crystal, space group, functional, result
protoamphibole Mg7Si8O22F2, -, r²SCAN, elastic constant (C11) 239 GPa; elastic constant (C12) 41.1 GPa; elastic constant (C13) 69.3 GPa; elastic constant (C22) 130 GPa; elastic constant (C23) 48.6 GPa; elastic constant (C33) 191 GPa
Mg3SeO6, R-3, r²SCAN, elastic constant (C15) 23.9 GPa
β-calcium tetrahydroborate, P4_2/m, r²SCAN, elastic constant (C16) 4.2 GPa
PrMnGeO5, P-1, r2SCAN+U, elastic constant (C24) 13.8 GPa; elastic constant (C25) 2.1 GPa; elastic constant (C26) -5.2 GPa; elastic constant (C34) -17.4 GPa; elastic constant (C35) -24.3 GPa; elastic constant (C36) -3.5 GPa
LaNbAsO, P4/nmm, r²SCAN, elastic constant (C11) 156 GPa; elastic constant (C12) 95.7 GPa; elastic constant (C13) 63.2 GPa; elastic constant (C33) 132 GPa; elastic constant (C44) 51.7 GPa; elastic constant (C66) 73.6 GPa
SrTeSe2, Pm, r2SCAN+rVV10 and r2SCAN, elastic constant (C46) 0.1 GPa
Sr2GeSe4, P2_1, r2SCAN+rVV10 and r2SCAN, elastic constant (C44) 18.9 GPa; elastic constant (C55) 23.0 GPa; elastic constant (C66) 16.2 GPa; elastic constant (C15) -9.2 GPa; elastic constant (C25) 1.7 GPa; elastic constant (C35) 4.6 GPa
BaCa3Ir, Pm-3m, r²SCAN, elastic constant (C11) 63.0 GPa; elastic constant (C12) 14.4 GPa; elastic constant (C44) 12.4 GPa